At the r²SCAN+rVV10 level, Ca3Fe2O5 [Immm] shows a cell volume V (20 atoms) of 244.3 Å³. At the HSE level, WCoNiCu [Pmmm] shows a conventional cell volume (Z = 1) of 47.59 Å³. According to r²SCAN, CsLa₂Ni₄As₄O₂ [I4/mmm] has a unit cell volume (Z = 2) of 509.6 Å³. At the r²SCAN level, PtGeO₃ [C2/c] shows a unit cell volume (Z = 32) of 1690 Å³ and a volume per atom of 10.56 Å³. According to SevenNet-0 (machine-learned potential), MgLi₂SiO₄ [P3̄m1] has a unit cell volume (8 atoms) of 88.13 Å³. At the GGA-PBEsol level, MgTiN₂ [I4₁/amd] shows a unit cell volume (16 atoms) of 153.4 Å³. According to WC, HfZr2Cu [P4/mmm] has a unit-cell volume of 77.57 Å³, a number of formula units Z of 1 and a volume per atom of 19.39 Å³. According to r²SCAN, LiMnS₂ [Pnnm] has a unit cell volume of 130.1 Å³ and a number of formula units Z of 2.